First-principles data

Calculations on La3AcAl4O12 in R-3c with hybrid DFT (HSE06) yield a unit cell volume (hexagonal axes) of 1315 Å³ and a number of formula units Z of 6.